[MACE-MPA-0 (machine-learned potential)] CdNaRbTe2 (Cm, monoclinic): volume of the unit cell (Z = 8) = 1543 Å³
[PBEsol] ordered PbGe0.5Si0.5O4 (I-4, tetragonal): volume of the unit cell (24 atoms) = 264.0 Å³
[CHGNet 0.3.0 (machine-learned potential)] wurtzite gallium monophosphide (P63mc, hexagonal): volume of the unit cell = 83.28 Å³, number of formula units Z = 2, volume per atom = 20.82 Å³
[WC] HfGeO4 (hafnium germanate) (Cmmm, orthorhombic): volume of the unit cell (Z = 2) = 133.2 Å³